DFT results

Calculations on Ho3SbO3 (C2/m, no. 12) with DFT (r2SCAN) yield an electron band mass of 2.90 m0.